Computed values

- Nb2MnPd in I4/mmm, no. 139: r2SCAN ρ 8.72 g/cc, energy relative to competing phases 353 meV atom⁻¹, cohesive energy per atom 4.97 eV per atom, DOS at E_F 0.97 per eV per atom
- amorphous Zn79In21 oxide: r2SCAN+rVV10 (remark: a learned potential made the glass) mass density 5.929 g/cc, E-modulus 93.810 GPa, average cation coordination number 4.378, bond length (mean) 2.025 Å, energy of formation ΔE_f -1.578 eV per atom
- CaMn4O6 in P21, no. 4: r2SCAN+U ρ 4.81 g/cc
- BaGe2Te5 in I-42d, no. 122: r2SCAN+rVV10 ρ 5.14 g/cc, energy relative to competing phases 70 meV atom⁻¹, cohesive energy per atom 3.36 eV per atom
- Mg2CrBi in I4/mmm, no. 139: r2SCAN+rVV10 ρ 5.81 g/cc, energy relative to competing phases 270 meV atom⁻¹, cohesive energy per atom 2.41 eV per atom, DOS at E_F 0.35 per eV per atom
- amorphous La80Ti20 oxide: r2SCAN+rVV10 (remark: a learned potential made the glass) mass density 5.90 g/cc
- Fe4Ni5Zn in C2/m: r2SCAN ρ 8.55 g/cc, energy relative to competing phases 35 meV atom⁻¹, cohesive energy per atom 4.44 eV per atom, DOS at E_F 0.66 per eV per atom
- Zr3SiO8 in I-42m, no. 121: r2SCAN ρ 5.53 g/cc, energy relative to competing phases 47 meV atom⁻¹, cohesive energy per atom 7.22 eV per atom
- V6GaSi in Pm-3, no. 200: r2SCAN ρ 6.39 g/cc, energy relative to competing phases 27 meV atom⁻¹, cohesive energy per atom 4.81 eV per atom, DOS at E_F 1.01 per eV per atom
- Ba2SiP4 in I-42d: r2SCAN ρ 3.88 g/cc, energy relative to competing phases -26 meV atom⁻¹, cohesive energy per atom 4.14 eV per atom
- Sc4N3 in R-3m, no. 166: r2SCAN ρ 3.92 g/cc, energy relative to competing phases 20 meV atom⁻¹, cohesive energy per atom 6.22 eV per atom, DOS at E_F 0.40 per eV per atom
- ScAgSn2 in P4/mmm: r2SCAN ρ 7.50 g/cc, energy relative to competing phases 55 meV atom⁻¹, cohesive energy per atom 3.67 eV per atom, DOS at E_F 0.44 per eV per atom